| compound | symmetry | case | functional | remark | net spin magnetic moment per cell [Bohr magnetons] | largest on-site spin moment [Bohr magnetons] |
|---|---|---|---|---|---|---|
| rock-salt tin monotelluride | Fm-3m | Sn-site Mo, 1/16 substitution | GAM | - | 4.001 | 3.121 |
| Mn2GeS4 | I41/amd | N substituting for S, 1 in 16 | HSE06 | - | 29.64 | 3.967 |
| In5Ga3P5Sb3 | P1 | Ga-site Ru (site 2 of 3), 1/6 substitution | r2SCAN | doubtful: the moment doesn't fit the electron count, so bands are partly filled on this k-mesh | 0.889 | 0.404 |
| FrBe2BO3F2 | R32 | neutral Fr vacancy defect, simulation box of 36 atoms | BEEF-vdW | - | 1 | 0.072 |